Computed values

crystal; symmetry; case; method; remark; result
triclinic C28H26Cu2N6S4; P-1; -; r2SCAN+rVV10; -; "principal EFG component Vzz at the Cu site -4.26 ×10²¹ V/m²; (Vxx − Vyy)/Vzz at the Cu site 0.56; abs(CQ) for Cu 22.7 MHz; highest-frequency Cu NQR line 11.9 MHz"
tetragonal magnesium boronitride; P4/mmm; under uniaxial strain of +1% in the [001] direction; GGA-PBEsol; without LO-TO splitting; ω_max(Γ) 1735 1/cm
monoclinic ScPd2Au2; C2/m; -; r²SCAN; -; "interband imaginary permittivity ε″ at 0.5 eV 64; interband imaginary permittivity ε″ at 0.75 eV 42; interband imaginary permittivity ε″ at 1 eV 27; interband imaginary permittivity ε″ at 1.25 eV 18; interband imaginary permittivity ε″ at 1.5 eV 18; interband imaginary permittivity ε″ at 2 eV 18"
KIrF5; C2/c; -; HSE06; -; calculated smallest direct gap 2.50 eV
wurtzite GaN; P63mc; Fe on Ga's site next to interstitial Be; HSE06; -; "ε(+1/+2) − Ev 1.21 eV; Ec − ε(+1/+2) 1.99 eV; ε(0/+1) − Ev 3.10 eV; Ec − ε(0/+1) 0.09 eV"
trigonal Tl3MgCd2F9; P-3m1; -; r²SCAN; -; "in-plane (ab) electron effective mass 0.58 m_e; effective mass of electrons along the crystallographic c axis 0.55 m_e"
monoclinic CaLaCoNbO6; Pc; -; r2SCAN+U; -; "phonon cutoff frequency 748 1/cm; average phonon wavenumber 317 1/cm; Debye temperature from the mean phonon frequency 607 K; largest gap in the phonon spectrum 85 1/cm; ZPE 58.9 meV atom⁻¹; specific heat at constant volume at 298 K 0.471 kJ/(kg K)"
orthorhombic C7H8S3; P2_12_12_1; -; r2SCAN+rVV10; -; ΔE(VB1–VB2) 0.00 eV
orthorhombic CsHoZnSe3; Cmcm; at T = 600 K; r2SCAN+rVV10; -; "phonon thermal conductivity in the a direction inside one 100 nm grain 1.1 W m-1 K-1; b-axis lattice thermal conductivity of a single 100 nm grain 0.30 W m-1 K-1; intragrain lattice thermal conductivity along c for a grain size of 100 nm 0.67 W m-1 K-1"
Ti2Mo2Se5Te3; P3m1; +3% biaxial strain in the (0001) plane, other dimensions held; rVV10; without LO-TO splitting; ω_max(Γ) 293 1/cm
rhombohedral Sc8C3OSe4; R-3m; -; r²SCAN; -; "Sc–C nearest-neighbor distance 2.33 Å; Sc–O nearest-neighbor distance 2.39 Å; Sc–Se nearest-neighbor distance 2.69 Å"
monoclinic TlAgHgSe3; Cm; -; r2SCAN+rVV10; -; volume per atom 28.8 A^3/atom
orthorhombic dicalcium silicide; Pnma; (210) facet; r²SCAN; -; surface formation energy 0.82 J m-2
orthorhombic Zr2ZnIn3; Cmmm; -; r²SCAN; -; "Zr–In nearest-neighbor distance 2.99 Å; In–In nearest-neighbor distance 3.02 Å; Zr–Zn nearest-neighbor distance 3.02 Å"
monoclinic Rb2GeSeTe; P2_1/m; -; GGA-PBEsol; -; lowest q = 0 optical phonon frequency ν_opt (minus sign if imaginary) 28.91 1/cm
orthorhombic SrAgAu2Ge; Imm2; -; r²SCAN; -; "principal EFG component Vzz at the Sr site -0.08 ×10²¹ V/m²; abs(CQ) for Sr 0.583 MHz; highest-frequency Sr NQR line 0.097 MHz; principal EFG component Vzz at the Ag site 5.02 ×10²¹ V/m²"